Calculated properties

| Crystal | Space group | Functional | Remark | Result |
|---|---|---|---|---|
| SrLu2S2H4 | I4/mmm, tetragonal | AM05 | - | unit-cell volume 254.8 Å³; number of formula units Z 2 |
| Y7Al24MoO48 | C2 | DFT (r2SCAN) | - | unit-cell volume (160 atoms) 1702 Å³ |
| Ba6SbTe2Br3 | C2/m, monoclinic | r2SCAN+rVV10 | - | unit cell volume 951.4 Å³; number of formula units Z 2 |
| Ti2CdI4 | C2/m | PET-OMat-S (machine-learned potential) | doubtful: it relaxed to a cell whose proportions differ from the given one's by over 8% | volume of the conventional unit cell (14 atoms) 526.9 Å³ |